[PET-OMat-S (machine-learned potential)] hexagonal Hf-W-Al compound HfWAl (space group P-6m2): unit cell volume (3 atoms) = 53.69 Å³